Computed values

compound & theory & remark & result \\
\hline
Al(100)/Cu$_{2}$CdSiTe$_{4}$(001) & r2SCAN+rVV10 & this method failed a lab check: work of separation & work per unit area to separate the interface into two free surfaces 0.946 J/m^2 \\
ScSb(100)/NiSi$_{2}$(110) & r2SCAN+rVV10 & - & work per unit area to separate the interface into two free surfaces 1.23 J/m^2; minimum distance across the interface d$_{min}$ 2.58 Å; ΔΦ (ScSb relative to NiSi$_{2}$) -0.43 eV \\
Ta$_{2}$C(10$\bar{1}$0)/TiSi$_{2}$(010) [Cmcm] & r2SCAN+rVV10 & - & work per unit area to separate the interface into two free surfaces 4.65 J/m^2; minimum distance across the interface d$_{min}$ 2.46 Å; ΔΦ (Ta$_{2}$C relative to TiSi$_{2}$) -1.05 eV \\
LaZn$_{5}$(0001)/Nb$_{2}$GaC(0001) & r2SCAN+rVV10 & - & work per unit area to separate the interface into two free surfaces 4.27 J/m^2; minimum distance across the interface d$_{min}$ 2.74 Å; ΔΦ (LaZn$_{5}$ relative to Nb$_{2}$GaC) -0.08 eV \\
TlBr(110)/Ba$_{3}$P$_{2}$O$_{8}$(0001) & r2SCAN+rVV10 & - & work per unit area to separate the interface into two free surfaces 0.401 J/m^2; minimum distance across the interface d$_{min}$ 2.71 Å; interface dipole (ID) 1.46 eV \\
ZrGeTe$_{4}$(010)/V$_{2}$MoO$_{8}$(010) & r2SCAN+rVV10 & - & work per unit area to separate the interface into two free surfaces 0.441 J/m^2; minimum distance across the interface d$_{min}$ 2.10 Å \\
Ni$_{2}$Si(001)/SrCaSi(100) & r2SCAN+rVV10 & this method failed a lab check: work of separation & work per unit area to separate the interface into two free surfaces 1.95 J/m^2 \\
R-3m CaGa2As2(10-14) on P21212 As2SO6(001) & r2SCAN+rVV10 & - & work per unit area to separate the interface into two free surfaces 0.37 J/m^2; minimum distance across the interface d$_{min}$ 2.44 Å; interface dipole (ID) 0.34 eV \\
Au(111)/MoO$_{2}$(100) (tugarinovite type) & r2SCAN+rVV10 & - & reversible work per unit area to separate the interface into two free surfaces 0.98 J/m^2; work of adhesion (limited to the metal's work of cohesion) 0.98 J/m^2; contact angle 102 degrees; interfacial distance 2.23 Å \\
CaWO$_{4}$(001)/Ta$_{3}$N$_{5}$(110) & r2SCAN+rVV10 & - & work per unit area to separate the interface into two free surfaces 1.17 J/m^2; minimum distance across the interface d$_{min}$ 1.82 Å; interface dipole (ID) 0.212 eV \\
PrCd(111)/monoclinic ZrO$_{2}$(110) & r2SCAN+rVV10 & this method failed a lab check: work of separation & work per unit area to separate the interface into two free surfaces 1.57 J/m^2 \\
Au(111)/Pd$_{2}$Si(10$\bar{1}$1) (Fe2P type) & r2SCAN+rVV10 & - & reversible work per unit area to separate the interface into two free surfaces 2.16 J/m^2; work of adhesion (limited to the metal's work of cohesion) 2.16 J/m^2; contact angle 40 degrees; interfacial distance 1.85 Å \\
TaN(10$\bar{1}$0) [P$\bar{6}$2m]/TaP(101) & r2SCAN+rVV10 & - & work per unit area to separate the interface into two free surfaces 3.33 J/m^2; minimum distance across the interface d$_{min}$ 1.78 Å; ΔΦ (TaN relative to TaP) -0.214 eV \\
Pmmn TaNi3(010) on P63/mmc Mg(10-11) & r2SCAN+rVV10 & - & work per unit area to separate the interface into two free surfaces 3.54 J/m^2; minimum distance across the interface d$_{min}$ 2.47 Å; ΔΦ (TaNi$_{3}$ relative to Mg) 0.929 eV \\
CaF$_{2}$(110)/SrSb$_{2}$O$_{6}$(11$\bar{2}$0) & r2SCAN+rVV10 & - & work per unit area to separate the interface into two free surfaces 0.903 J/m^2; minimum distance across the interface d$_{min}$ 2.00 Å; interface dipole (ID) -1.90 eV \\
R-3m CuInO2(11-20) on P-4m2 InGaP2(100) [zincblende (110)] & r2SCAN+rVV10 & - & work per unit area to separate the interface into two free surfaces 0.949 J/m^2; minimum distance across the interface d$_{min}$ 1.94 Å; interface dipole (ID) -0.860 eV \\
Cr(110) on Ti-ended TiB2(0001) (aluminium diboride structure) & r2SCAN+rVV10 & - & reversible work per unit area to separate the interface into two free surfaces 4.56 J/m^2; work of adhesion (limited to the metal's work of cohesion) 4.56 J/m^2; interfacial distance 2.39 Å \\
ZnTe(110)/Cu$_{3}$NbS$_{4}$(110) & r2SCAN+rVV10 & - & work per unit area to separate the interface into two free surfaces 0.537 J/m^2; minimum distance across the interface d$_{min}$ 2.40 Å; interface dipole (ID) 0.250 eV \\
HfB$_{2}$(0001)/SrMg$_{2}$Bi$_{2}$(0001) & r2SCAN+rVV10 & this method failed a lab check: work of separation & work per unit area to separate the interface into two free surfaces 1.95 J/m^2 \\
LaCu$_{2}$(10$\bar{1}$0)/WSi$_{2}$(001), coincidence cell 3 & r2SCAN+rVV10 & - & work per unit area to separate the interface into two free surfaces 3.39 J/m^2; minimum distance across the interface d$_{min}$ 2.17 Å; ΔΦ (LaCu$_{2}$ relative to WSi$_{2}$) -0.816 eV \\
InGaN$_{2}$(100) [wurtzite (11-20)]/CaNb$_{2}$O$_{6}$(100) & r2SCAN+rVV10 & - & work per unit area to separate the interface into two free surfaces 1.18 J/m^2; minimum distance across the interface d$_{min}$ 2.27 Å; interface dipole (ID) 2.82 eV \\
Ibam Ba2ZnAs2(010) on F-43m NdPdBi(100) & r2SCAN+rVV10 & - & work per unit area to separate the interface into two free surfaces 1.24 J/m^2; minimum distance across the interface d$_{min}$ 2.79 Å; interface dipole (ID) -1.68 eV \\
MoN(10$\bar{1}$1)/NbB(111) & r2SCAN+rVV10 & - & work per unit area to separate the interface into two free surfaces 4.51 J/m^2; minimum distance across the interface d$_{min}$ 1.98 Å; ΔΦ (MoN relative to NbB) -0.41 eV \\
CuPd(110)/NaTaO$_{3}$(001) (orthorhombic perovskite type) & r2SCAN+rVV10 & this method failed a lab check: a work of adhesion's change between two substrates & reversible work per unit area to separate the interface into two free surfaces 0.920 J/m^2; work of adhesion (limited to the metal's work of cohesion) 0.922 J/m^2; contact angle 122 degrees \\